At the DFT-r2SCAN level, Hf$_{3}$Ni$_{12}$Zn (space group #123) shows a mean Bader effective charge Q$_{B}$ of Hf of 1.59 e, a mean Bader effective charge Q$_{B}$ of Ni of -0.42 e and a mean Bader effective charge Q$_{B}$ of Zn of 0.31 e.
According to r2SCAN+rVV10, PuICl$_{6}$ (space group #12) has a mean Bader effective charge Q$_{B}$ of Pu of 2.25 e, a mean Bader effective charge Q$_{B}$ of I of 0.42 e and a mean Bader effective charge Q$_{B}$ of Cl of -0.44 e.
According to DFT-r2SCAN, Y$_{3}$SnN$_{2}$ (space group #194) has a mean Bader effective charge Q$_{B}$ of Y of 1.75 e, a mean Bader effective charge Q$_{B}$ of Sn of -1.21 e and a mean Bader effective charge Q$_{B}$ of N of -2.02 e.
According to DFT-r2SCAN, SrMgZn$_{2}$Ga$_{2}$ (space group #164) has a mean Bader effective charge Q$_{B}$ of Sr of 1.34 e, a mean Bader effective charge Q$_{B}$ of Mg of 1.58 e, a mean Bader effective charge Q$_{B}$ of Zn of -0.61 e and a mean Bader effective charge Q$_{B}$ of Ga of -0.85 e.
At the DFT-r2SCAN level, Sc$_{8}$P$_{3}$Te$_{3}$S (space group #166) shows a mean Bader effective charge Q$_{B}$ of Sc of 1.53 e, a mean Bader effective charge Q$_{B}$ of P of -2.13 e, a mean Bader effective charge Q$_{B}$ of Te of -1.42 e and a mean Bader effective charge Q$_{B}$ of S of -1.62 e.
At the r2SCAN+rVV10 level, S$_{2}$BrCl (space group #1) shows a mean Bader effective charge Q$_{B}$ of S of 0.20 e, a mean Bader effective charge Q$_{B}$ of Br of -0.14 e and a mean Bader effective charge Q$_{B}$ of Cl of -0.27 e.
At the DFT-r2SCAN level, Ca$_{6}$Au$_{2}$P (space group #14) shows a mean Bader effective charge Q$_{B}$ of Ca of 1.22 e, a mean Bader effective charge Q$_{B}$ of Au of -2.58 e and a mean Bader effective charge Q$_{B}$ of P of -2.15 e.
At the DFT-r2SCAN level, Cu2Au4Ge (space group Cmmm) shows a mean Bader effective charge Q$_{B}$ of Cu of 0.30 e, a mean Bader effective charge Q$_{B}$ of Au of -0.23 e and a mean Bader effective charge Q$_{B}$ of Ge of 0.31 e.
According to DFT-r2SCAN, SrAuAl (space group #129) has a mean Bader effective charge Q$_{B}$ of Sr of 1.32 e, a mean Bader effective charge Q$_{B}$ of Au of -2.76 e and a mean Bader effective charge Q$_{B}$ of Al of 1.44 e.
At the r2SCAN+rVV10 level, La$_{5}$S$_{6}$ (space group #12) shows a mean Bader effective charge Q$_{B}$ of La of 1.72 e and a mean Bader effective charge Q$_{B}$ of S of -1.43 e.
According to r2SCAN+rVV10, C5H5AgN2O2 (space group P21/c) has a mean Bader effective charge Q$_{B}$ of Ag of 0.63 e, a mean Bader effective charge Q$_{B}$ of C of 0.78 e, a mean Bader effective charge Q$_{B}$ of O of -1.25 e, a mean Bader effective charge Q$_{B}$ of N of -1.32 e and a mean Bader effective charge Q$_{B}$ of H of 0.12 e.
At the r2SCAN+rVV10 level, Ba3AlAs3 (space group Pnma) shows a mean Bader effective charge Q$_{B}$ of Ba of 1.30 e, a mean Bader effective charge Q$_{B}$ of Al of 1.78 e and a mean Bader effective charge Q$_{B}$ of As of -1.89 e.